Calculated properties

HSE06 predicts that Mn2GaCr3O8 (space group R-3m, #166) has a calculated band gap of 3.86 eV. optB88-vdW predicts that Ca3TiAl2O9 (space group P-3m1) has a calculated band gap of 0.00 eV. HSE06 gives HfTiS6 (space group Pm, #6) a calculated band gap of 1.47 eV. GW (G0W0 from r2SCAN) predicts that RhF3 (space group R-3c, #167) has a calculated band gap of 2.89 eV. HSE03 predicts that LiHg2InSe2S2 (space group P-4, #81) ((001) in-plane biaxial strain of -1%) has a calculated band gap of 1.33 eV. r2SCAN gives CaTiTeO6 (space group P312, #149) a calculated band gap of 3.08 eV. HSE06+D3(BJ) gives CO2 (space group Pbcn, #60) a calculated band gap of 8.45 eV. r2SCAN predicts that AgZnInSe3 (space group Cm, #8) has a calculated band gap of 0.38 eV. LDA predicts that ZrVN2 (space group P3m1, #156) ((0001) in-plane biaxial strain of +1%) has a calculated band gap of 0.00 eV. vdW-DF3-opt1 gives C22H18O2 (space group P-1, #2) a calculated band gap of 1.98 eV. LDA gives InAlO3 (space group R3m, #160) a calculated band gap of 2.17 eV. r2SCAN+rVV10 predicts that C20H20Cl2CoN4O10 (space group P-1, #2) has a calculated band gap of 1.38 eV. HSE06 predicts that BaGeTeO6 (space group P-31c, #163) has a calculated band gap of 5.04 eV. r2SCAN predicts that LiBa2TcH6 (space group P-3m1) has a calculated band gap of 1.70 eV. HISS predicts that ZnO (space group R3m) has a calculated band gap of 3.38 eV. In the lab, ZnO (phase not stated) shows a band gap of 3.2 eV (probably optical gap). HSEsol predicts that Ta2AuAl (space group P4/mmm, #123) has a calculated band gap of 0.00 eV. PBEsol predicts that BaCu2O2 (space group I41/amd, #141) (shear strain of +1.5% between the [100] and [001] directions) has a calculated band gap of 1.23 eV. PBEsol predicts that Cs2PbS2O8 (space group R-3m, #166) has a calculated band gap of 4.35 eV. HSE06 gives Mo3GeSi5 (space group I4mm) (+2% biaxial strain in the (110) plane) a calculated band gap of 0.00 eV. PBEsol gives chalcopyrite CuGaSe2 a calculated band gap of 0.11 eV. As measured, it has a band gap of 1.67 eV (chalcopyrite, direct). PBEsol predicts that Cd3SnSSe3 (space group Cm, #8) (at the lattice parameters of Pb3SnSSe3) has a calculated band gap of 0.33 eV. HSE06+D3(BJ) predicts that ZrSnPtSe6 (space group R3, #146) (at a pressure of 1 GPa) has a calculated band gap of 1.11 eV. LDA predicts that the (100) surface of SrAg2Bi2 (space group P4/nmm) (4.7 Å film) has a calculated band gap of 0.00 eV. HSE06 gives C2H7N4O5PZn (space group P21/c) a calculated band gap of 6.19 eV. AK13 predicts that Au2O3 (space group Fdd2) has a calculated band gap of 1.41 eV. HSE06 gives Ca4Ir2InGaN2 (space group I4/mmm, #139) a calculated band gap of 0.00 eV. HSE06 predicts that Ba2CuSbO6 (space group I4/mmm, #139) has a calculated band gap of 0.94 eV. SCAN+rVV10 gives ScMnFeCoC (space group Pmmm) a calculated band gap of 0.00 eV. PBEsol predicts that LaY2C3O9F3 (space group Amm2) has a calculated band gap of 4.47 eV. HSE06 gives HfNbCS (space group P-6m2, #187) a calculated band gap of 0.00 eV. HSE06 gives MoGa2As4 (space group P-6m2, #187) a calculated band gap of 0.68 eV. r2SCAN gives CsOCN (space group Ima2, #46) a calculated band gap of 5.09 eV.